Simulation summary

crystal  symmetry  theory  phonon entropy S$_{ph}$(50 K) [J/(mol K)]  phonon entropy S$_{ph}$(100 K) [J/(mol K)]  phonon entropy S$_{ph}$(200 K) [J/(mol K)]  phonon entropy S$_{ph}$(298 K) [J/(mol K)]  phonon entropy S$_{ph}$(600 K) [J/(mol K)]  phonon entropy S$_{ph}$(1000 K) [J/(mol K)]  experiment
AgPtSbO$_6$  #163  r²SCAN  15.3  48.6  118.8  180.0  314.1  423.0  -
ordered In$_{0.75}$Al$_{0.25}$As  #215  r2SCAN+rVV10  10.2  26.6  52.8  70.8  104.4  129.6  -
La$_2$CuInS$_5$  #36  r²SCAN  32.4  100.8  217.8  298.8  450.0  563.4  -
LiLa$_2$HO$_3$  #71  r²SCAN  10.5  39.9  98.7  147.0  249.2  332.5  -
CsLiCrO$_4$  #14  r²SCAN  32.2  72.1  133.7  181.3  282.8  366.8  -
Nd$_3$MnGaS$_7$  #173  r²SCAN  40  124  272  378  578  728  -
CoPt$_8$  #139  r²SCAN  42.3  132.3  265.5  351.0  504.9  619.2  -
Zn2SnTe4  P-42m  r2SCAN+rVV10  56.7  133.0  237.3  303.8  424.2  512.4  -
pyrite-type MnTe$_2$  -  r2SCAN+rVV10  20.4  54.0  99.6  128.4  180.0  218.1  standard entropy = 145 J/(mol K) (298 K)
Ca$_3$Al$_2$As$_4$  #58  r²SCAN  24.3  88.2  201.6  281.7  432.0  545.4  -
SrCu$_2$GeSe$_4$  #40  r²SCAN  44.8  122.4  237.6  312.0  448.0  548.8  -
Ca$_2$HfZrO$_6$  #14  r²SCAN  11  48  134  207  361  483  -
NiCoFeO4  Imma  r2SCAN+U  2.8  17.5  63.0  107.8  210.0  294.7  -
SrMnPF  P4/nmm  r²SCAN  8.4  32.4  80.0  114.8  180.8  231.2  -
rhombohedral FeGaF6  No. 148  r2SCAN+U  8.8  40.8  112.8  172.8  297.6  396.0  -
RhSbS  #198  r²SCAN  5.1  21.9  56.7  82.5  132.3  169.8  -